Computed values

CaFCl [P6_3/mmc, hexagonal] was studied in GGA-PBE, where its volume of the conventional unit cell equals 112.4 Å³, its number of formula units Z equals 2 and its volume per atom equals 18.74 Å³.

Pd2AgAl [P4/mmm, tetragonal] was studied in r²SCAN, where its cell volume equals 60.24 Å³, its number of atoms in the cell equals 4 and its volume per atom equals 15.06 Å³.

Within PBE+U, pyrochlore Ho2Mn2O7 is found to have a conventional cell volume of 998.8 Å³ and a number of atoms in the cell of 88.

Within r²SCAN, Pd8Sn16H [Immm, orthorhombic] is found to have a unit-cell volume (Z = 2) of 1102 Å³ and a volume per atom of 22.04 Å³.

TiZrTa2Ge2 [I4mm] was studied in PET-MAD-S 1.6 (machine-learned potential), where its unit cell volume equals 215.1 Å³ and its number of formula units Z equals 2.

WAl8 [I4/mmm] was studied in GGA-PBEsol, where its cell volume (18 atoms) equals 283.0 Å³.

PbCd3S4 [Pm] was studied in PET-OMAD-S+D3(BJ) (machine-learned potential), where its conventional cell volume equals 199.8 Å³ and its number of formula units Z equals 1.

HfWO5 [I4mm, tetragonal] was studied in r²SCAN, where its volume of the conventional unit cell equals 268.7 Å³ and its number of formula units Z equals 2.

Within vdW-DF3-opt2, MnTa7Nb8S8 [P4mm, tetragonal] is found to have a unit cell volume of 397.2 Å³, a number of atoms in the cell of 24 and a volume per atom of 16.55 Å³.

Na2VI3F [Immm, orthorhombic] was studied in HSE, where its cell volume (Z = 2) equals 405.3 Å³.

Ca7BeNb8F48 [R3m, rhombohedral] was studied in r²SCAN, where its unit cell volume (hexagonal axes, Z = 3) equals 3604 Å³ and its volume per atom equals 18.77 Å³.

Within rVV10, HfZrS2Te2 [Cm, monoclinic] is found to have a unit cell volume of 330.4 Å³, a number of formula units Z of 2 and a volume per atom of 27.53 Å³.

NaClF6 [C2/m, monoclinic] was studied in r²SCAN, where its conventional cell volume equals 234.2 Å³ and its number of atoms in the cell equals 16.

Within r²SCAN, Ca2InN [Cmcm, orthorhombic] is found to have a unit cell volume (16 atoms) of 351.7 Å³.

Hf2S3Se [Pm, monoclinic] was studied in rev-vdW-DF2, where its conventional cell volume equals 136.5 Å³ and its number of formula units Z equals 1.

Within rev-vdW-DF2, Zr2NbSn2Se10 [P3m1, trigonal] is found to have a cell volume of 373.6 Å³ and a number of atoms in the cell of 15.

PbH3BrClF [Pnma, orthorhombic] was studied in rVV10, where its unit cell volume equals 567.5 Å³ and its number of formula units Z equals 4.

Within r²SCAN, ordered CoSn0.25Si1.75 [P-43m, cubic] is found to have a conventional cell volume (12 atoms) of 160.2 Å³ and a volume per atom of 13.35 Å³.

PbMoS4 [Cmmm] was studied in MACE-MPA-0 (machine-learned potential), where its unit cell volume equals 297.2 Å³ and its number of formula units Z equals 2.

C5FeO5 [C2/c] was studied in r2SCAN+rVV10, where its unit cell volume equals 647.6 Å³ and its number of atoms in the cell equals 44.

Within r²SCAN, Ta5Ni4P4 [I4/m, tetragonal] is found to have a unit-cell volume of 342.7 Å³ and a number of formula units Z of 2.

Y5Pb4 [Cmce, orthorhombic] was studied in r²SCAN, where its unit cell volume equals 1068 Å³ and its number of atoms in the cell equals 36.

BiSnI2 [R-3m, rhombohedral] was studied in r2SCAN+rVV10, where its unit-cell volume (hexagonal axes, 48 atoms) equals 1901 Å³ and its volume per atom equals 39.61 Å³.

Within r²SCAN, Nb2Ru [I4/mmm] is found to have a conventional cell volume (6 atoms) of 99.27 Å³ and a volume per atom of 16.54 Å³.

SiO2 [I4/m, tetragonal] was studied in r²SCAN, where its volume of the unit cell (24 atoms) equals 225.6 Å³ and its volume per atom equals 9.400 Å³.

SnZnO2 [P3m1, trigonal] was studied in revPBE, where its volume of the conventional unit cell equals 197.0 Å³, its number of atoms in the cell equals 12 and its volume per atom equals 16.42 Å³.

Within r²SCAN, Ba2FeCu3As4 [P4_2/mcm, tetragonal] is found to have a unit cell volume (20 atoms) of 424.2 Å³ and a volume per atom of 21.21 Å³.

CoPbH3 [Cmcm, orthorhombic] was studied in rVV10, where its unit-cell volume equals 234.5 Å³ and its number of atoms in the cell equals 20.

Sr5In2As6 [Pbam, orthorhombic] was studied in r2SCAN+rVV10, where its unit cell volume (26 atoms) equals 735.0 Å³ and its volume per atom equals 28.27 Å³.

Within MACE-MPA-0 (machine-learned potential), Zn2SnSiO6 [R3, rhombohedral] is found to have a unit-cell volume (hexagonal axes) of 305.8 Å³ and a number of formula units Z of 3.

SnTe2 [I4/mcm, tetragonal] was studied in r2SCAN+rVV10, where its conventional cell volume equals 377.2 Å³, its number of formula units Z equals 4 and its volume per atom equals 31.43 Å³.

ordered RbCuS0.5Se0.5 [Amm2, orthorhombic] was studied in r2SCAN+D3(BJ)-ATM, where its unit cell volume equals 368.0 Å³, its number of atoms in the cell equals 12 and its volume per atom equals 30.67 Å³.